Computed values

Crystal, Symmetry, Theory, Remark, ΔHf [eV/atom]
SrHN, I4mm, PBEsol, -, -0.75
Er-Ni-Ga compound Er₃Ni₂Ga₄, #12, r2SCAN, -, -0.71
Mn-Rh-Bi compound Mn₂Rh₃Bi, #164, PBEsol, -, -0.04
In₂Sb₂Te₅, #164, vdW-DF-cx, -, -0.15
Pd-Zr-Ga compound Pd₂ZrGa, #225, r²SCAN+rVV10, -, -0.75
Y₅ScN₆ (yttrium scandium nitride), #12, r2SCAN, -, -1.96
MgHf₂C (magnesium hafnium carbide), #194, LDA, doubtful: it includes the strain energy of another functional's geometry, -0.51
AsSbZr, #62, r²SCAN+rVV10, -, -0.74
Ru4TiO8, C2/m, OFR2, doubtful: it includes the strain energy of another functional's geometry, -1.27
FMn₃O₅, #2, r²SCAN+U, -, -1.99
VIrGe (vanadium iridium germanide), #187, r2SCAN, -, -0.44
LaHf₂N₃ (lanthanum hafnium nitride), #164, r2SCAN, -, -1.85